Computed values

Calculations on a neutral lanthanum-site vacancy (VLa) in LaYOs4 (F-43m) (48-site supercell) with r2SCAN+SOC yield a density of states within about 0.4 eV of the Fermi level of 1.005 states/eV per atom.

With optPBE-vdW, we obtain for TaNbRh4Al6 (I4/mmm) a density of states within about 0.4 eV of the Fermi level of 0.386 states/eV per atom.

With MGGAC, we obtain for Nb4MoCN4 (P3m1) a density of states within about 0.4 eV of the Fermi level of 0.151 states/eV per atom.

With DFT-r2SCAN, we obtain for Y3Ir2NiAl3 (P31m) a density of states within about 0.4 eV of the Fermi level of 0.575 states/eV per atom.